HSE06 hybrid DFT run on NaSrBiF₆ (P3, trigonal) finished: magnetic moment = 0.00 μB per formula unit
GGA-PBE run on SrMn₄Cu₄As₄ (I4/m, tetragonal) finished: magnetic moment = 0.00 μB per formula unit
r2SCAN meta-GGA run on URhC2 (Pmmn) finished: magnetic moment = 0.00 μB per formula unit
r2SCAN+U run on Co₂Mn₃O₈ (Pmn2₁, orthorhombic) finished: magnetic moment = 3.00 μB per formula unit
r2SCAN meta-GGA run on LiYF4 (I41/a) finished: magnetic moment = 0.00 μB per formula unit
r2SCAN meta-GGA run on MgNiGeO₄ (Imma, orthorhombic) finished: magnetic moment = 0.00 μB per formula unit
r2SCAN meta-GGA run on La₂Ru₁₂P₇ (P6̄, hexagonal) finished: magnetic moment = 0.00 μB per formula unit
r2SCAN meta-GGA run on PdP₂ (Pnma, orthorhombic) finished: magnetic moment = 0.00 μB per formula unit
r2SCAN meta-GGA run on Ca₂Rh₃Al (R3̄m, rhombohedral) finished: magnetic moment = 0.00 μB per formula unit
r2SCAN meta-GGA run on monoclinic GaAlO₃ finished: magnetic moment = 0.00 μB per formula unit
r2SCAN meta-GGA run on In6B (Pmmn) finished: magnetic moment = 0.00 μB per formula unit
r2SCAN meta-GGA run on Mn₁₃Si₃ (P4mm, tetragonal) (remark: the magnetic order is undecided) finished: magnetic moment = 0.00 μB per formula unit
r2SCAN meta-GGA run on NaCa₃RhO₆ (R3̄c, rhombohedral) finished: magnetic moment = 0.00 μB per formula unit
r2SCAN meta-GGA run on SnTc(PO4)2 (C2/m) finished: magnetic moment = 0.00 μB per formula unit
r2SCAN meta-GGA run on Hf2SnN4 (Imma) finished: magnetic moment = 0.00 μB per formula unit
r2SCAN meta-GGA run on CrCoP (Pnma, orthorhombic) (remark: the magnetic order is undecided) finished: magnetic moment = 1.4 μB per formula unit
r2SCAN+U run on MnPt3O6 (Cmmm) finished: magnetic moment = 0.00 μB per formula unit
GGA-PBEsol run on SrRuO₃ (I4/mcm, tetragonal) finished: magnetic moment = 1.76 μB per formula unit
r2SCAN+rVV10 run on Na3C26(BH4)2 (P1) finished: magnetic moment = 0.00 μB per formula unit
HSE06 hybrid DFT run on AlPSe₂S₂ (P222, orthorhombic) finished: magnetic moment = 0.00 μB per formula unit
r2SCAN meta-GGA run on Sr₂CrRuO₆ (P6₃mc, hexagonal) finished: magnetic moment = 0.00 μB per formula unit
r2SCAN meta-GGA run on SrCO₃ (R3m, rhombohedral) finished: magnetic moment = 0.00 μB per formula unit
GGA-PBEsol run on Hf₂Nb₂VN₅ (I4/mmm, tetragonal) (remark: another spin order may be lower) finished: magnetic moment = 0.92 μB per formula unit
GGA-PBEsol run on RhNi₅Cu₄ (P4/mmm, tetragonal) (remark: another spin order may be lower) finished: magnetic moment = 1.42 μB per formula unit
revTPSS run on BaIrGeO₆ (P312, trigonal) (remark: other calculations of this phase find no net moment) finished: magnetic moment = 2.69 μB per formula unit
r2SCAN+rVV10 run on Rb₂PbBr₆ (I4/m, tetragonal) finished: magnetic moment = 0.00 μB per formula unit
PBEsol+SOC run on MnPd₂PtO₆ (Cmmm, orthorhombic) (remark: another spin order may be lower) finished: magnetic moment = 4.34 μB per formula unit
r2SCAN meta-GGA run on Na₄GeO₄ (P1̄, triclinic) finished: magnetic moment = 0.00 μB per formula unit
r2SCAN+rVV10 run on RbBaVS₄ (P2₁/m, monoclinic) finished: magnetic moment = 0.00 μB per formula unit
r2SCAN meta-GGA run on Sc₄NiAl (F4̄3m, cubic) finished: magnetic moment = 0.73 μB per formula unit
LDA (VWN) run on wüstite (FeO) (remark: other calculations of this phase find no net moment) finished: magnetic moment = 4.00 μB per formula unit
GGA-PBEsol run on Nb₂SiS (P6̄m2, hexagonal) finished: magnetic moment = 0.00 μB per formula unit